Computed values

1. tetragonal ordered Cs$_{1.5}$K$_{0.5}$Te [P$\bar{4}$m2]: hybrid DFT (HSE06) calculated bandgap energy 2.49 eV
2. rhombohedral ZnYAsO [R$\bar{3}$m], at a temperature of 600 K: DFT (r2SCAN) κ$_{L}$ along a 3.0 W/m·K, κ$_{lat}$ (b axis) 3.0 W/m·K, lattice part of the thermal conductivity along c 1.9 W/m·K